Ba2 Si4 Sr3 (P2₁/c, monoclinic) by r2SCAN => states at the Fermi level per eV per atom of its element (Ba 5d) 0.35, states at the Fermi level per eV per atom of its element (Sr 4d) 0.36, states at the Fermi level per eV per atom of its element (Si 3p) 0.60
ordered Mg₀.₇₅Zn₀.₂₅Pt₃ (P4/mmm, tetragonal) by r2SCAN => states at the Fermi level per eV per atom of its element (Pt 5d) 0.91, states at the Fermi level per eV per atom of its element (Zn 3d) 0.023
Sr3AuZn (Pmmn) by r2SCAN => states at the Fermi level per eV per atom of its element (Sr 4d) 0.76, states at the Fermi level per eV per atom of its element (Au 5d) 0.041, states at the Fermi level per eV per atom of its element (Zn 3d) 0.004
Ca1 Ga1 Sn1 (P3m1, trigonal) by r2SCAN => states at the Fermi level per eV per atom of its element (Ca 3d) 0.39, states at the Fermi level per eV per atom of its element (Ga 4s) 0.042, states at the Fermi level per eV per atom of its element (Ga 4p) 0.25, states at the Fermi level per eV per atom of its element (Sn 5s) 0.014, states at the Fermi level per eV per atom of its element (Sn 5p) 0.26
Pd3 Pt2 Rh1 (P4/mmm, tetragonal) by r2SCAN => states at the Fermi level per eV per atom of its element (Rh 4d) 1.45, states at the Fermi level per eV per atom of its element (Pd 4d) 1.21, states at the Fermi level per eV per atom of its element (Pt 5d) 1.46
Br4 Na1 Te1 (Cccm, orthorhombic) by r2SCAN+rVV10 => states at the Fermi level per eV per atom of its element (Te 5s) 0.018, states at the Fermi level per eV per atom of its element (Te 5p) 0.40, states at the Fermi level per eV per atom of its element (Br 4p) 0.069
Cu1 Se8 Ti4 (F4̄3m, cubic) by r2SCAN => states at the Fermi level per eV per atom of its element (Cu 3d) 0.076, states at the Fermi level per eV per atom of its element (Ti 3d) 1.35, states at the Fermi level per eV per atom of its element (Se 4p) 0.11
La1 Pt1 Sr1 (Pmmn, orthorhombic) by r2SCAN+rVV10 => states at the Fermi level per eV per atom of its element (Sr 4d) 0.69, states at the Fermi level per eV per atom of its element (La 5d) 0.82, states at the Fermi level per eV per atom of its element (La 4f) 0.083, states at the Fermi level per eV per atom of its element (Pt 5d) 0.057
Sr3CaIr2O9 (P21/c) by r2SCAN => states at the Fermi level per eV per atom of its element (Sr 4d) 0.026, states at the Fermi level per eV per atom of its element (Ca 3d) 0.018, states at the Fermi level per eV per atom of its element (Ir 5d) 0.72, states at the Fermi level per eV per atom of its element (O 2p) 0.13
Ir1 Ni2 (Immm, orthorhombic) by r2SCAN => states at the Fermi level per eV per atom of its element (Ni 3d) 0.75, states at the Fermi level per eV per atom of its element (Ir 5d) 0.84
BaRhOF4 (Pbcm) by r2SCAN => states at the Fermi level per eV per atom of its element (Ba 5d) 0.009, states at the Fermi level per eV per atom of its element (Rh 4d) 0.46, states at the Fermi level per eV per atom of its element (O 2p) 0.16, states at the Fermi level per eV per atom of its element (F 2p) 0.035
Au7 Ga1 Sr2 (P4̄m2, tetragonal) by r2SCAN => states at the Fermi level per eV per atom of its element (Sr 4d) 0.36, states at the Fermi level per eV per atom of its element (Au 5d) 0.10, states at the Fermi level per eV per atom of its element (Ga 4s) 0.10, states at the Fermi level per eV per atom of its element (Ga 4p) 0.68
MgMnTiS4 (Imma) by r2SCAN => states at the Fermi level per eV per atom of its element (Mn 3d) 0.24, states at the Fermi level per eV per atom of its element (Ti 3d) 0.60, states at the Fermi level per eV per atom of its element (S 3p) 0.14
Ga4 Ir3 Ni1 Y2 (P4̄m2, tetragonal) by r2SCAN => states at the Fermi level per eV per atom of its element (Y 4d) 0.51, states at the Fermi level per eV per atom of its element (Ni 3d) 0.29, states at the Fermi level per eV per atom of its element (Ir 5d) 0.42, states at the Fermi level per eV per atom of its element (Ga 4s) 0.055, states at the Fermi level per eV per atom of its element (Ga 4p) 0.31
Ag1 Gd1 Te3 Tl1 (Cmcm, orthorhombic) by r2SCAN+rVV10 => states at the Fermi level per eV per atom of its element (Tl 6s) 0.18, states at the Fermi level per eV per atom of its element (Tl 6p) 0.045, states at the Fermi level per eV per atom of its element (Ag 4d) 0.20, states at the Fermi level per eV per atom of its element (Gd 5d) 0.18, states at the Fermi level per eV per atom of its element (Gd 4f) 0.064, states at the Fermi level per eV per atom of its element (Te 5s) 0.006
Ba5 In1 Si2 (I4/mcm, tetragonal) by r2SCAN => states at the Fermi level per eV per atom of its element (Ba 5d) 0.32, states at the Fermi level per eV per atom of its element (In 5s) 0.009, states at the Fermi level per eV per atom of its element (In 5p) 1.01, states at the Fermi level per eV per atom of its element (Si 3p) 0.41
Ga1 Mg3 Zn2 (Cmmm, orthorhombic) by r2SCAN => states at the Fermi level per eV per atom of its element (Zn 3d) 0.005, states at the Fermi level per eV per atom of its element (Ga 4s) 0.082, states at the Fermi level per eV per atom of its element (Ga 4p) 0.52
As3 Ga1 Hf2 (P4̄m2, tetragonal) by r2SCAN => states at the Fermi level per eV per atom of its element (Hf 5d) 0.34, states at the Fermi level per eV per atom of its element (Ga 4s) 0.051, states at the Fermi level per eV per atom of its element (Ga 4p) 0.25, states at the Fermi level per eV per atom of its element (As 4s) 0.014, states at the Fermi level per eV per atom of its element (As 4p) 0.20
Ca8 Pt1 Zn2 (Cm, monoclinic) by r2SCAN => states at the Fermi level per eV per atom of its element (Ca 3d) 0.60, states at the Fermi level per eV per atom of its element (Pt 5d) 0.091, states at the Fermi level per eV per atom of its element (Zn 3d) 0.005
CaSbS3 (Pnma) by r2SCAN => states at the Fermi level per eV per atom of its element (Ca 3d) 0.029, states at the Fermi level per eV per atom of its element (Sb 5s) 0.22, states at the Fermi level per eV per atom of its element (Sb 5p) 0.055, states at the Fermi level per eV per atom of its element (S 3p) 0.23
Mg12 Sc1 (I4/mmm, tetragonal) by r2SCAN => states at the Fermi level per eV per atom of its element (Sc 3d) 1.59
Mg5 Rh1 (C2/m, monoclinic) by r2SCAN => states at the Fermi level per eV per atom of its element (Rh 4d) 0.36
MgPt5 (Cmmm) by r2SCAN => states at the Fermi level per eV per atom of its element (Pt 5d) 0.80
Sc2GaAlC (P4/mmm) by r2SCAN => states at the Fermi level per eV per atom of its element (Sc 3d) 0.17, states at the Fermi level per eV per atom of its element (Ga 4s) 0.002, states at the Fermi level per eV per atom of its element (Ga 4p) 0.12, states at the Fermi level per eV per atom of its element (Al 3p) 0.041, states at the Fermi level per eV per atom of its element (C 2p) 0.034